DFT results

## Ni12LaB6 (space group Cmc21, No. 36)
DFT-r2SCAN results
colour CIELAB (L*): 78
colour CIELAB (a*): 1
colour CIELAB (b*): 5
colour CIELAB (C*): 6

## melilite-type CoBa2Ge2O7
r²SCAN+U results
Neel temperature: 6.2 K
mean field temperature: 12 K
Curie Weiss temperature: -12 K
magnon bandwidth: 2.0 meV
fastest magnon speed: 1.3 km/s
slowest magnon speed: 0.19 km/s
measured: Néel temperature = 7 K (approximate)

## SnCo2La2 (space group R-3m, No. 166)
r²SCAN+rVV10 results
volume: 28.0 Å³/atom

## Zn2Ag5Sr2 (space group P4/mmm, No. 123)
DFT-r2SCAN results
remark: elastically unstable
elastic constant (C11): 68.6 GPa
elastic constant (C12): 39.6 GPa
elastic constant (C13): 50.4 GPa
elastic constant (C33): 66.2 GPa
elastic constant (C44): -2.0 GPa
elastic constant (C66): 15.9 GPa